- Sr2(O2)(OH)2 [C2/m]: r2SCAN unit-cell volume 220.3 Å³, number of formula units Z 2
- YZrSi2 [P21/m]: r2SCAN unit-cell volume 156.6 Å³, number of formula units Z 2
- 2H-GaAs: PET-MAD-S 1.6 (machine-learned potential) unit-cell volume (4 atoms) 91.35 Å³, volume per atom 22.84 Å³
- HfF4 [I4/mmm]: r2SCAN unit-cell volume (Z = 2) 130.8 Å³
- TaNbMo2C2 [P3m1]: r2SCAN unit-cell volume 79.28 Å³, number of atoms in the cell 6
- HfFeRhAl [F-43m]: LDA unit-cell volume 220.1 Å³, number of atoms in the cell 16, volume per atom 13.76 Å³
- TaNi2Ir [Amm2]: r2SCAN unit-cell volume 209.8 Å³, number of atoms in the cell 16, volume per atom 13.11 Å³
- LiYRhP [F-43m]: vdW-DF unit-cell volume (16 atoms) 264.3 Å³
- Cd2SnAs4 [Pnma]: r2SCAN+rVV10 unit-cell volume (28 atoms) 721.8 Å³
- Mg4ZnSe5 [R-3m]: N12 unit-cell volume (hexagonal axes) 587.2 Å³, number of atoms in the cell 30, volume per atom 19.57 Å³
- Ca4TlPb3 [P4/mmm]: r2SCAN unit-cell volume 237.7 Å³, number of atoms in the cell 8, volume per atom 29.71 Å³
- Sr2Zn3Ga4Si [P-4m2]: PET-MAD-S 1.6 (machine-learned potential) unit-cell volume (10 atoms) 199.4 Å³, volume per atom 19.94 Å³
- WC [P21/m]: r2SCAN unit-cell volume 45.62 Å³, number of atoms in the cell 4
- hexagonal WN [P-6m2]: MACE-MPA-0 (machine-learned potential) unit-cell volume 19.68 Å³, number of atoms in the cell 2
- KUF6 [R-3]: N12 unit-cell volume (hexagonal axes) 410.5 Å³, number of formula units Z 3
- CMn2 [P-3m1]: r2SCAN unit-cell volume 31.22 Å³, number of formula units Z 1, volume per atom 10.41 Å³
- rock-salt NbC [Fm-3m]: HISS unit-cell volume (8 atoms) 87.53 Å³, volume per atom 10.94 Å³
- Ga2Te5 [Cmc21]: SevenNet-l3i5+D3(BJ) (machine-learned potential) unit-cell volume 879.5 Å³, number of atoms in the cell 28, volume per atom 31.41 Å³
- ZrTiTa4Mo6 [C2/m]: PET-OMat-S (machine-learned potential) unit-cell volume 406.8 Å³, number of atoms in the cell 24
- HfZr2VO8 [C222]: PBEsol unit-cell volume 316.7 Å³, number of formula units Z 2
- AgCuSn [R3m]: PBEsol unit-cell volume (hexagonal axes, 9 atoms) 160.2 Å³
- Zr2Mo3Al [R-3m]: BEEF-vdW unit-cell volume (hexagonal axes) 326.3 Å³, number of formula units Z 3
- Na2ZnBr4 [Pnma]: r2SCAN+rVV10 unit-cell volume 803.0 Å³, number of atoms in the cell 28, volume per atom 28.68 Å³
- La5Ge3 [P63/mcm]: r2SCANh unit-cell volume 491.4 Å³, number of formula units Z 2